First-principles data

* hexagonal tantalum iron silicide (Ta2Fe3Si) (P63/mmc): r²SCAN (remark: metallic, and in good metals electrons carry most of the heat) B/G 1.59, vl 5.61 km s⁻¹, S-wave velocity VS 3.28 km s⁻¹, mean sound speed 3.64 km s⁻¹, Debye temperature TD 459 K, glass limit of κ_lat 1.2 W/(m K)
* Mn6(PO4)4·H2O (Cc): r²SCAN+U B/G 2.85, vl 6.49 km s⁻¹, S-wave velocity VS 3.17 km s⁻¹, mean sound speed 3.56 km s⁻¹, Debye temperature TD 470 K, glass limit of κ_lat 1.4 W/(m K)
* Sc2Pd8Te (P4/mmm): r²SCAN (remark: metallic, and in good metals electrons carry most of the heat) B/G 2.53, vl 4.82 km s⁻¹, S-wave velocity VS 2.45 km s⁻¹, mean sound speed 2.75 km s⁻¹, Debye temperature TD 320 K, glass limit of κ_lat 0.83 W/(m K)
* monoclinic CGeMn2Sc2Si (Cm): r²SCAN (remark: metallic, and in good metals electrons carry most of the heat) B/G 1.58, vl 6.23 km s⁻¹, S-wave velocity VS 3.65 km s⁻¹, mean sound speed 4.05 km s⁻¹, Debye temperature TD 490 K, glass limit of κ_lat 1.2 W/(m K)
* monoclinic MnUF6·3H2O (C2/c): r²SCAN+U B/G 2.12, vl 4.34 km s⁻¹, S-wave velocity VS 2.34 km s⁻¹, mean sound speed 2.61 km s⁻¹, Debye temperature TD 359 K, glass limit of κ_lat 1.1 W/(m K)
* rhombohedral Sr-In-Sn compound SrIn2Sn2 (R-3m): r²SCAN (remark: metallic, and in good metals electrons carry most of the heat) B/G 2.92, vl 2.89 km s⁻¹, S-wave velocity VS 1.40 km s⁻¹, mean sound speed 1.58 km s⁻¹, Debye temperature TD 151 K, glass limit of κ_lat 0.33 W/(m K)
* Y8NiAg2 (C2/m): r²SCAN (remark: metallic, and in good metals electrons carry most of the heat) B/G 2.35, vl 3.89 km s⁻¹, S-wave velocity VS 2.02 km s⁻¹, mean sound speed 2.27 km s⁻¹, Debye temperature TD 225 K, glass limit of κ_lat 0.49 W/(m K)
* monoclinic nickel manganese oxide (NiMn2O6) (C2/m): r²SCAN+U+rVV10 B/G 1.53, vl 5.58 km s⁻¹, S-wave velocity VS 3.30 km s⁻¹, mean sound speed 3.65 km s⁻¹, Debye temperature TD 502 K, glass limit of κ_lat 1.4 W/(m K)
* orthorhombic Pd-Au-Zn compound Pd5Au6Zn (Cmmm): r²SCAN (remark: metallic, and in good metals electrons carry most of the heat) B/G 4.73, vl 3.70 km s⁻¹, S-wave velocity VS 1.50 km s⁻¹, mean sound speed 1.70 km s⁻¹, Debye temperature TD 201 K, glass limit of κ_lat 0.59 W/(m K)
* Sr2Ti6O13 (C2/m): r²SCAN+U B/G 2.16, vl 7.12 km s⁻¹, S-wave velocity VS 3.81 km s⁻¹, mean sound speed 4.26 km s⁻¹, Debye temperature TD 547 K, glass limit of κ_lat 1.5 W/(m K)
* ScVP (P4/nmm): r²SCAN (remark: metallic, and in good metals electrons carry most of the heat) B/G 1.78, vl 7.51 km s⁻¹, S-wave velocity VS 4.26 km s⁻¹, mean sound speed 4.73 km s⁻¹, Debye temperature TD 568 K, glass limit of κ_lat 1.4 W/(m K)
* Fe2AuAl (I4/mmm): r²SCAN (remark: metallic, and in good metals electrons carry most of the heat) B/G 3.58, vl 4.57 km s⁻¹, S-wave velocity VS 2.06 km s⁻¹, mean sound speed 2.33 km s⁻¹, Debye temperature TD 289 K, glass limit of κ_lat 0.84 W/(m K)
* Y2Pd6Sb3 (P-62m): r²SCAN (remark: metallic, and in good metals electrons carry most of the heat) B/G 4.31, vl 3.98 km s⁻¹, S-wave velocity VS 1.68 km s⁻¹, mean sound speed 1.90 km s⁻¹, Debye temperature TD 206 K, glass limit of κ_lat 0.54 W/(m K)
* Cr2Te4O11 (P21/c): r²SCAN+U B/G 1.64, vl 4.57 km s⁻¹, S-wave velocity VS 2.65 km s⁻¹, mean sound speed 2.94 km s⁻¹, Debye temperature TD 354 K, glass limit of κ_lat 0.90 W/(m K)
* Ta15Ru (Pm-3m): r²SCAN (remark: metallic, and in good metals electrons carry most of the heat) B/G 3.55, vl 4.19 km s⁻¹, S-wave velocity VS 1.89 km s⁻¹, mean sound speed 2.14 km s⁻¹, Debye temperature TD 244 K, glass limit of κ_lat 0.65 W/(m K)
* tetragonal Ta-Zn-Ga compound Ta4ZnGa (P4/mcc): r²SCAN (remark: metallic, and in good metals electrons carry most of the heat) B/G 1.58, vl 5.10 km s⁻¹, S-wave velocity VS 2.99 km s⁻¹, mean sound speed 3.31 km s⁻¹, Debye temperature TD 386 K, glass limit of κ_lat 0.95 W/(m K)
* ScPt6Ga (P4/mmm): r²SCAN (remark: metallic, and in good metals electrons carry most of the heat) B/G 2.78, vl 4.41 km s⁻¹, S-wave velocity VS 2.18 km s⁻¹, mean sound speed 2.44 km s⁻¹, Debye temperature TD 293 K, glass limit of κ_lat 0.79 W/(m K)
* tetragonal palladium silver arsenide (Pd5AgAs) (P4/mmm): r²SCAN (remark: metallic, and in good metals electrons carry most of the heat) B/G 3.27, vl 4.51 km s⁻¹, S-wave velocity VS 2.10 km s⁻¹, mean sound speed 2.36 km s⁻¹, Debye temperature TD 279 K, glass limit of κ_lat 0.76 W/(m K)
* ScF3 (Pm-3m): r²SCAN B/G 2.25, vl 7.79 km s⁻¹, S-wave velocity VS 4.12 km s⁻¹, mean sound speed 4.60 km s⁻¹, Debye temperature TD 540 K, glass limit of κ_lat 1.4 W/(m K)
* tetragonal AgK5O2Te (P4/mmm): r²SCAN+rVV10 B/G 2.21, vl 3.77 km s⁻¹, S-wave velocity VS 2.00 km s⁻¹, mean sound speed 2.24 km s⁻¹, Debye temperature TD 216 K, glass limit of κ_lat 0.46 W/(m K)
* CdIn4As4Se (R3m): r²SCAN+rVV10 B/G 2.31, vl 4.07 km s⁻¹, S-wave velocity VS 2.13 km s⁻¹, mean sound speed 2.38 km s⁻¹, Debye temperature TD 233 K, glass limit of κ_lat 0.50 W/(m K)
* tetragonal ordered ScIn0.75Al0.25 (P4/mmm): r²SCAN (remark: metallic, and in good metals electrons carry most of the heat) B/G 1.67, vl 5.01 km s⁻¹, S-wave velocity VS 2.89 km s⁻¹, mean sound speed 3.21 km s⁻¹, Debye temperature TD 344 K, glass limit of κ_lat 0.78 W/(m K)
* Ca3Y5Se8 (R-3m): r²SCAN (remark: metallic, and in good metals electrons carry most of the heat) B/G 1.63, vl 5.04 km s⁻¹, S-wave velocity VS 2.93 km s⁻¹, mean sound speed 3.25 km s⁻¹, Debye temperature TD 333 K, glass limit of κ_lat 0.72 W/(m K)
* tetragonal iridium nickel silicide (Ir2NiSi) (I4/mcm): r²SCAN (remark: metallic, and in good metals electrons carry most of the heat) B/G 2.57, vl 5.27 km s⁻¹, S-wave velocity VS 2.67 km s⁻¹, mean sound speed 2.99 km s⁻¹, Debye temperature TD 379 K, glass limit of κ_lat 1.1 W/(m K)
* LaTa2N4 (Cmcm): r²SCAN (remark: metallic, and in good metals electrons carry most of the heat) B/G 1.69, vl 6.50 km s⁻¹, S-wave velocity VS 3.74 km s⁻¹, mean sound speed 4.15 km s⁻¹, Debye temperature TD 534 K, glass limit of κ_lat 1.4 W/(m K)
* triclinic CaGe2O5 (P-1): r²SCAN B/G 2.09, vl 6.77 km s⁻¹, S-wave velocity VS 3.66 km s⁻¹, mean sound speed 4.08 km s⁻¹, Debye temperature TD 541 K, glass limit of κ_lat 1.6 W/(m K)
* orthorhombic Fe-Zn compound Fe3Zn5 (Cmmm): r²SCAN (remark: metallic, and in good metals electrons carry most of the heat) B/G 2.28, vl 4.99 km s⁻¹, S-wave velocity VS 2.62 km s⁻¹, mean sound speed 2.93 km s⁻¹, Debye temperature TD 373 K, glass limit of κ_lat 1.0 W/(m K)
* Li2Ca4Si4O13 (P-1): r²SCAN B/G 1.72, vl 7.24 km s⁻¹, S-wave velocity VS 4.15 km s⁻¹, mean sound speed 4.61 km s⁻¹, Debye temperature TD 594 K, glass limit of κ_lat 1.6 W/(m K)
* BaSeS3 (Pnma): r²SCAN+rVV10 B/G 1.70, vl 3.81 km s⁻¹, S-wave velocity VS 2.19 km s⁻¹, mean sound speed 2.43 km s⁻¹, Debye temperature TD 243 K, glass limit of κ_lat 0.51 W/(m K)
* tetragonal yttrium silver fluoride (YAgF4) (P4/mmm): r²SCAN B/G 2.74, vl 4.96 km s⁻¹, S-wave velocity VS 2.46 km s⁻¹, mean sound speed 2.76 km s⁻¹, Debye temperature TD 339 K, glass limit of κ_lat 0.94 W/(m K)
* Dy2Ir3Ge5 (Ibam): r²SCAN (remark: metallic, and in good metals electrons carry most of the heat) B/G 2.73, vl 4.44 km s⁻¹, S-wave velocity VS 2.20 km s⁻¹, mean sound speed 2.47 km s⁻¹, Debye temperature TD 281 K, glass limit of κ_lat 0.72 W/(m K)
* tetragonal scandium iron germanide (ScFe2Ge2) (I4/mmm): r²SCAN (remark: metallic, and in good metals electrons carry most of the heat) B/G 2.25, vl 5.44 km s⁻¹, S-wave velocity VS 2.88 km s⁻¹, mean sound speed 3.22 km s⁻¹, Debye temperature TD 384 K, glass limit of κ_lat 1.0 W/(m K)